{"compound": "CsYZn2Te4", "space_group": "P-3m1", "method": "HSE06+D3", "unit cell volume (Z = 1) [Å³]": 258.4}
{"compound": "V₂Cd₂O₇", "space_group": "#12", "method": "r²SCAN", "unit cell volume (Z = 2) [Å³]": 309.3}
{"compound": "AlSc₄YN₆", "space_group": "#6", "method": "PET-MAD-S 1.6+D3(BJ) (machine-learned potential)", "unit cell volume [Å³]": 135.9, "number of formula units Z": 1}
{"compound": "InScSe₂", "space_group": "#194", "method": "MACE-MPA-0 (machine-learned potential)", "unit cell volume (8 atoms) [Å³]": 207.4, "volume per atom [Å³]": 25.93}
{"compound": "HgHf(BO3)2", "space_group": "R-3", "method": "r2SCANh", "unit cell volume (hexagonal axes, Z = 3) [Å³]": 334.8}
{"compound": "BaCa3Sb2O", "space_group": "I4mm", "method": "r²SCAN", "unit cell volume [Å³]": 399.9, "number of formula units Z": 2}
{"compound": "AlBN₂", "space_group": "#156", "method": "MACE-MPA-0 (machine-learned potential)", "unit cell volume (4 atoms) [Å³]": 33.14, "volume per atom [Å³]": 8.286}
{"compound": "AlGa₃PAs₃", "space_group": "#156", "method": "GFN1-xTB (tight binding)", "unit cell volume [Å³]": 184.0, "number of atoms in the cell": 8}
{"compound": "CrB-type SrSi", "method": "r²SCAN", "unit cell volume [Å³]": 221.4, "number of atoms in the cell": 8}
{"compound": "SnTaS₄", "space_group": "#10", "method": "PBE+D3(BJ)", "unit cell volume (Z = 1) [Å³]": 127.7, "volume per atom [Å³]": 21.29}
{"compound": "CdCa₃O₄", "space_group": "#221", "method": "r2SCAN+D3(BJ)", "unit cell volume (8 atoms) [Å³]": 107.0}
{"compound": "khatyrkite (Al₂Cu)", "method": "LDA", "unit cell volume [Å³]": 168.5, "number of atoms in the cell": 12}
{"compound": "ZrTi2In4", "space_group": "I4/mmm", "method": "r²SCAN", "unit cell volume (Z = 2) [Å³]": 291.8}
{"compound": "TmNi3Ga2", "space_group": "P6/mmm", "method": "r²SCAN", "unit cell volume [Å³]": 258.7, "number of atoms in the cell": 18, "volume per atom [Å³]": 14.37}
{"compound": "ScLaCd₆", "space_group": "#123", "method": "PET-OMAD-S (machine-learned potential)", "unit cell volume (Z = 1) [Å³]": 179.7, "volume per atom [Å³]": 22.46}
{"compound": "Y₅CS₅", "space_group": "#12", "method": "LDA", "unit cell volume (Z = 2) [Å³]": 453.3}
{"compound": "Bi₂BaNa₄", "space_group": "#166", "method": "r²SCAN", "unit cell volume (hexagonal axes, Z = 3) [Å³]": 696.7, "volume per atom [Å³]": 33.18}
{"compound": "montroydite (HgO)", "space_group": "#62", "method": "r2SCAN+rVV10", "unit cell volume [Å³]": 128.2, "number of atoms in the cell": 8}
{"compound": "In₃PAs₂", "space_group": "#156", "method": "PET-OMat-S (machine-learned potential)", "unit cell volume [Å³]": 171.4, "number of atoms in the cell": 6}
{"compound": "Hg₃CdMg₂Te₆", "space_group": "#5", "method": "PET-MAD-S 1.6+D3(BJ) (machine-learned potential)", "unit cell volume [Å³]": 819.9, "number of formula units Z": 2}
{"compound": "Co₃Ni₂Pt", "space_group": "#123", "method": "MACE-MPA-0 (machine-learned potential)", "unit cell volume (6 atoms) [Å³]": 71.62, "volume per atom [Å³]": 11.94}
{"compound": "Ti₂Hf₄C₂N₃", "space_group": "#12", "method": "PBEsol", "unit cell volume (22 atoms) [Å³]": 265.1, "volume per atom [Å³]": 12.05}
{"compound": "PuPa₂Na₂Se₆", "space_group": "#12", "method": "r2SCAN+rVV10", "unit cell volume [Å³]": 627.9, "number of atoms in the cell": 22}
{"compound": "Rb2IF", "space_group": "P4/mmm", "method": "LDA", "unit cell volume (Z = 1) [Å³]": 146.9}